Simulation summary

DFT (r2SCAN) predicts that Pu2Rh3As (R-3m) has an occupation n_6d per Pu atom of 2.3, a centroid of the occupied Pu 6d PDOS (EF = 0) of -3.08 eV, an occupation n_5f per Pu atom of 5.3, a centroid of the occupied Pu 5f PDOS (EF = 0) of -1.28 eV, an occupation n_4d per Rh atom of 8.2 and a centroid of the occupied Rh 4d PDOS (EF = 0) of -2.84 eV. DFT (r2SCAN) predicts that YSc6Mg (P-6m2) has a V/N of 25.8 A^3/atom. DFT (PBEsol) predicts that Bi1 Pd1 Sn1 (R3m, No. 160) has a calculated VBM–CBM gap of 0.00 eV. DFT (r2SCAN) gives Ge5 La2 Ru3 (Ibam, No. 72) a CIELAB lightness of 73, an a* of 1, a yellowness (b*) of 3 and a metric chroma C*ab of 3. DFT (r2SCAN) gives ordered Ta0.5Nb0.5Mn (P4/mmm, No. 123) a Ta 5d contribution to N(EF) in states per eV per Ta atom of 0.14, a Nb 4d contribution to N(EF) in states per eV per Nb atom of 0.16 and a Mn 3d contribution to N(EF) in states per eV per Mn atom of 0.24. r2SCAN+U gives FeO (C2/c) (at 600 K) a frequency at 50% cumulative lattice thermal conductivity of 97 1/cm and a frequency at 90% cumulative lattice thermal conductivity of 241 1/cm. DFT (r2SCAN) predicts that Ga1 N1 Si1 Y4 (Cmcm, No. 63) has a density of states at the Fermi level of 0.12 per eV per atom. Experiment gives YPO4·2H2O (C2/c) a density of 3.17 g/cm³ (weinschenkite, single crystal). r2SCAN+rVV10 predicts that churchite-(Y) (YPO4·2H2O) has a shear modulus of 31.2 GPa, a modulus of elasticity in tension of 83.0 GPa, a Poisson's ratio of 0.33, a calculated density of 3.21 g/cc, a bulk modulus of 77.3 GPa and an A^U of 1.6. DFT (r2SCAN) predicts that Hf3 Mg1 Rh4 (R-3m, No. 166) has a density of states at the Fermi level of 0.75 per eV per atom. DFT (r2SCAN) gives Mg1 Na4 O6 Te1 (C2, No. 5) an occupation n_5s per Te atom of 0.7, a band center ε_5s − E_VBM of occupied Te states of -8.48 eV, an occupation n_5p per Te atom of 1.3, a band center ε_5p − E_VBM of occupied Te states of -4.41 eV, an occupation n_2p per O atom of 5.2 and a band center ε_2p − E_VBM of occupied O states of -1.52 eV. PET-OMAD-S (machine-learned potential) predicts that SnSi5Ge4 (Imm2) has a K0 of 72 GPa. r2SCAN+rVV10 predicts that At1 Br2 Tl3 (Immm, No. 71) has a mean Bader atomic volume of thallium of 33.5 Å^3, a mean Bader atomic volume of astatine of 52.1 Å^3 and a mean Bader atomic volume of bromine of 39.7 Å^3. DFT (r2SCAN) gives Si1 Ta1 Y1 (P4/nmm, No. 129) an elastic stiffness C11 of 172 GPa, an elastic stiffness C12 of 131 GPa, an elastic stiffness C13 of 56.5 GPa, an elastic stiffness C33 of 188 GPa, an elastic stiffness C44 of 74.0 GPa and an elastic stiffness C66 of 119 GPa. DFT (r2SCAN) gives Pt2 Ru3 V3 (Pmmm, No. 47) a Curie temperature (Tc) of 172 K, a TMF of 228 K, a Weiss constant θ of 225 K and a width of the magnon spectrum of 301 meV. DFT (r2SCAN) gives selenium dissolved at low concentration in Ge1 Ta3 (I-4, No. 82) (remark: it replaces Ge; with a chemical potential of -1.24 eV for the replaced atom) a dissolution energy from the elemental solute of -0.87 eV. DFT (r2SCAN) gives a complex of substitutional carbon on the oxygen site and the hydrogen interstitial (C(O)–H(i)) in alpha-quartz SiO2 (remark: the host may rearrange around C_O–H_i(-3); C_O–H_i(-3) may not be converged; at or just beyond a band edge in HSE06) a (-/3-) level relative to the valence band maximum of 7.24 eV. MS2 predicts that Sb3 Si1 (R-3m, No. 166) has a DOS within ~0.2 eV of EF of 0.393 states/eV per atom. hybrid DFT (HSE06) predicts that the (10-1) surface of Ca2CrHfO6 (P21/c) (ending in O over O and O, from the bulk band edges) has a surface ionisation energy of 6.70 eV. DFT (r2SCAN) predicts that the 2p core orbital of chromium in gamma2-Cr5Al8 (reference: chromium, in space group 229) has an electron binding energy with the Fermi level taken as zero of 573.54 eV, a BE shift of -0.72 eV, an initial-state contribution to the binding energy shift of -0.89 eV and a screening contribution to ΔEB of 0.17 eV. DFT (r2SCAN) gives As1 Ca1 O5 Pd1 (P-1, No. 2) a conduction-band effective mass of 0.71 m₀. r2SCAN with spin–orbit coupling gives mobile holes (h⁺) in Ag1 Ge1 In1 Te4 (I-4, No. 82) (remark: The undoped crystal's own electrons and holes change the coefficient by 10 μV/K or more up to 10¹⁸ per cm³ at 900 K, and the second set's often at heavier doping and lower temperature too. Those values hang on the gap, and on giving electrons and holes the same relaxation time. r2SCAN usually makes a gap too narrow. HSE06 gives these bands a gap of 1.10 eV) a maximum power factor per unit relaxation time (PF/τ) for Seebeck magnitudes ≥ 100 μV/K at 600 K of 19 ×10¹⁰ W/(m K² s). r2SCAN+rVV10 with HSE06 band edges gives Rb2CaH4(001)/Si(100) an Ev(Rb2CaH4) - Ev(Si) of -1.57 eV and an Ec(Rb2CaH4) - Ec(Si) of 1.74 eV. DFT (r2SCAN) gives EuSeO3 (Pnma) a conduction-band effective mass of 3.30 m₀. r2SCAN with HSE06 band edges predicts that substitutional silicon on the aluminum site (Si(Al)) in Al2 Mg1 O6 Ti1 (R3, No. 146) (3a position with (x, y, z) = (0, 0, 0.21)) has an emission bandwidth at 300 K for hole capture by a center of charge 0 of 0.48 eV. DFT (r2SCAN) predicts that a neutral nickel vacancy defect (Vac(Ni)) in Mo1 Ni3 Pt3 (P6_3/m, No. 176) (28-atom supercell) has a mean outward relaxation of the nearest neighbours around the defect of -0.025 angstrom and a largest atomic shift in the host crystal of 0.097 angstrom. r2SCAN+rVV10 gives cubic Sc2O3 an electron density-of-states effective mass of 1.13 m₀, a valence-band DOS effective mass of 10.93 m₀, a minimum CB to CB+1 separation ΔE_min around the CBM of 0.45 eV, a lightest principal electron mass of 1.15 m₀, an effective electron mass mn* in the direction of largest mass of 1.15 m₀ and an energy separation between the CBM and the opposite-spin conduction band edge of 0.00 eV. hybrid DFT (HSE06) gives Fe4 Ga2 O9 (P-3c1, No. 165) a calculated Eg^dir of 3.56 eV. optB88-vdW gives Ge3 Si3 Ta2 W1 (001) (C2, No. 5) (19.8 Å slab) a DOS within ~0.2 eV of EF of 0.462 states/eV per atom. DFT (r2SCAN) predicts that Ir1 O6 Sr2 Zr1 (I4/m, No. 87) has a shortest Ir–O bond length of 1.99 angstrom, a shortest Zr–O bond length of 2.07 angstrom and a shortest Sr–O bond length of 2.64 angstrom. BEEF-vdW predicts that Ba3 Fe1 Mn2 O9 (P3m1, No. 156) ((0001)-plane biaxial strain: -1.5%) has a DOS within ~0.4 eV of EF of 0.428 states/eV per atom, a spin polarization around the Fermi energy of 31.32 % and a largest atomic spin magnetic moment of 3.132 μB. HSE06 with spin–orbit coupling predicts that mobile holes (h⁺) in Ba3 Hf1 O9 Ti2 (P-3m1, No. 164) has a Seebeck coefficient (1e+18 cm⁻³ doping, 300 K) of 740 uV/K, a Seebeck coefficient (1e+19 cm⁻³ doping, 300 K) of 541 uV/K, a Seebeck coefficient (1e+20 cm⁻³ doping, 300 K) of 345 uV/K and a Seebeck coefficient (1e+21 cm⁻³ doping, 300 K) of 161 uV/K. DFT (r2SCAN) gives Cu1 Ge3 La2 Ni4 (P-4m2, No. 115) a 400–700 nm absorption cross section per volume of a sphere in water in the small-particle limit of 20 μm²/μm³ and a 700–1350 nm absorption cross section per volume of a sphere in water in the small-particle limit of 6.9 μm²/μm³.